DFT results

Ti4SnN3 (space group P6_3/mmc) by r2SCAN+DMFT at 600 K with no U on the anions, paramagnetic, from the conductivity under 0.5 eV → DMFT plasma frequency from the optical conductivity below 0.5 eV 4.52 eV